First-principles data

1. InTl3S2 [C2/m, no. 12]: r2SCAN+rVV10 interlayer binding energy without relaxation of the isolated layer 28.5 meV/Å^2, bulk interlayer spacing 6.36 angstrom, shortest interlayer contact 3.44 angstrom